Computed values

r2SCAN+U gives triclinic CrMnLa2O6 in P-1 a largest magnetic moment from the spin density integrated over an atomic sphere of 3.28 μB. MACE-MPA-0 (machine-learned potential) gives orthorhombic MgPbS2 in Pmmn a lowest zone-centre optic mode frequency (negative when imaginary) of -96.53 1/cm. PBEsol gives SnV2C MAX phase a magnetic moment of 0.00 μB per atom. r2SCAN gives Mg13Fe in C2/m an avg. Bader charge (Mg) of 0.66 e and an avg. Bader charge (Fe) of -7.31 e. r2SCAN predicts that HfZrMoAu in P4mm has an ε′(633 nm) of 3.4 and an imaginary permittivity ε″ at 633 nm of 19. r2SCAN gives cubic Al4Au4Ba3 in I-43m an intensity reflection coefficient at 450 nm of 50 %, an intensity reflection coefficient at 550 nm of 53 %, an intensity reflection coefficient at 633 nm of 54 % and an intensity reflection coefficient at 650 nm of 56 %. r2SCAN-L predicts that Ag3ScIn2Te6 in C2 has a volume of 34.3 Å³ per atom. r2SCAN with the gap of HSE06, with independent particles predicts that 1T-HfS2 in P-3m1 has a largest principal refractive index at 1550 nm of 2.98. PBEsol+DMFT gives cubic GaMn3 in Fm-3m (at 6 GPa) a largest paramagnetic-state d-shell local moment at long times of 2.086 μB and a highest instantaneous on-site magnetic moment of the d electrons of 2.675 μB. r2SCAN predicts that Al-site Zn (Zn(Al)) (next to 4 Co and 4 Ti) in tetragonal Al4Co2TaTi in P4mm (25% Zn-doped) has a unit-cell edge length a of 3.842 angstrom, a unit-cell edge length c of 7.706 angstrom, an avg. dopant–NN distance (8 neighbors) of 2.627 angstrom and a volumetric strain based on volume per atom of -1.146 %. r2SCAN gives trigonal potassium hexacyanoplatinate(IV) (K2Pt(CN)6) in P-31m a Pugh's ratio B/G of 3.13, a longitudinal acoustic velocity of 3.19 km/s, a transverse acoustic velocity of 1.51 km/s, a Debye-averaged speed of sound of 1.70 km/s, a Debye temperature θ_D of 183 K and a theoretical minimum κ_L of 0.45 W m⁻¹ K⁻¹. r2SCAN gives tetragonal PuBaO2N in P4/mmm a m_n* parallel to the (001) plane of 16 m0 and an electron mass parallel to the c-axis of 6.5 m0. HSE06 predicts that tetragonal WCuBa2O6 in I4/mmm has a calculated minimum direct energy gap of 3.81 eV and a calculated band gap including spin-orbit coupling of 3.70 eV. r2SCAN predicts that orthorhombic PtGeSe in Pca21 has a √⟨u²⟩ per Cartesian component for Pt at 298 K of 0.058 angstrom, a √⟨u²⟩ per Cartesian component for Ge at 298 K of 0.066 angstrom and a √⟨u²⟩ per Cartesian component for Se at 298 K of 0.064 angstrom. HSE06 predicts that Si substituting for B in InAl2BP4 in C2 (1 in 6) has a calculated largest spacing between adjacent energy levels near the Fermi level of 0.862 eV and a calculated energy gap between occupied and unoccupied states of 0.000 eV. r2SCAN predicts that tetragonal Pd6TiSr in P4/mmm has a hyperbolic spectral bandwidth Δ(ħω) of 0.00 eV and an average interband dielectric loss factor ε″ over the 800–2500 nm band of 24.